Simulation summary

4H-GaP (P63mc), bands: hse06, direction: fastest, kelvin: 300, field: 100, length: 50 by ensemble Monte Carlo (on r2SCAN's valleys corrected by HSE06) => electron mobility along the field by Monte Carlo 390 cm²/(V s)
Ru2CoPtNi2 (P4mm, no. 99) by PET-OMat-S (machine-learned potential) => shear modulus (Hill average) 111.6 GPa, Young's modulus (Hill average) 286.3 GPa, elastic constant C11 388.1 GPa, elastic constant C12 105.5 GPa, elastic constant C13 171.4 GPa, elastic constant C33 301.9 GPa